Simulation summary

With HSE06, we obtain for HfZr$_2$Pt$_3$Ni$_3$Zn$_3$ [No. 44] a cell volume V (Z = 2) of 367.7 Å³ and a volume per atom of 15.32 Å³.

With r2SCAN, we obtain for CaSiH$_6$ [No. 148] a cell volume V (hexagonal axes, 24 atoms) of 223.7 Å³.

Calculations on CeCo₂Si₂ [#139] with r2SCAN yield a cell volume V of 152.6 Å³ and a number of formula units Z of 2.

With r2SCAN, we obtain for PrIrP [No. 109] a cell volume V (12 atoms) of 242.5 Å³.

Calculations on HfNbGe$_2$Si$_2$ [No. 5] with PBE yield a cell volume V (Z = 2) of 195.5 Å³.

Calculations on LiAlC [No. 166] with r2SCAN yield a cell volume V (hexagonal axes) of 185.2 Å³, a number of atoms in the cell of 18 and a volume per atom of 10.29 Å³.

With r2SCAN, we obtain for Eu2O2Cl [P-3m1] a cell volume V (Z = 1) of 95.35 Å³.

Calculations on cubic RuSe$_2$ with r2SCAN0 yield a cell volume V of 208.4 Å³ and a number of atoms in the cell of 12.

With PET-OMAD-S (machine-learned potential), we obtain for Ag2ZnS2 [P21/c] a cell volume V of 184.6 Å³ and a number of atoms in the cell of 10.

Calculations on Mo$_6$IrPt [No. 200] with PBEsol yield a cell volume V of 121.4 Å³ and a number of atoms in the cell of 8.

Calculations on CsAuF$_6$ [No. 148] with vdW-DF-C09 yield a cell volume V (hexagonal axes, Z = 3) of 377.8 Å³.

Calculations on LuCoIrGe₂ [#119] with r2SCAN+SOC yield a cell volume V (Z = 2) of 161.8 Å³.

With r2SCAN, we obtain for Li$_2$HfZnIn$_2$ [No. 107] a cell volume V (24 atoms) of 431.5 Å³.

Calculations on Li2Mg4Ni2Ag [Cm] with PBEsol yield a cell volume V (Z = 2) of 285.2 Å³ and a volume per atom of 15.84 Å³.

With MACE-MPA-0 (machine-learned potential), we obtain for Ta$_3$Mo [No. 123] a cell volume V (4 atoms) of 69.90 Å³.

With CHGNet 0.3.0+D3(BJ) (machine-learned potential), we obtain for HfZrO$_4$ [No. 11] a cell volume V (12 atoms) of 135.3 Å³.